DFT results

r2SCAN, against HSE06's band edges run on Ba2ErBiO6 (barium erbium bismuth oxide) (C2/m), Cd-on-Er substitution (remark: 4f levels left out) finished: depth of the donor charge transition level from the CBM = 2.95 eV, acceptor level above the VBM = 0.71 eV, deepest defect transition level, from the nearer of the VBM and CBM = 0.71 eV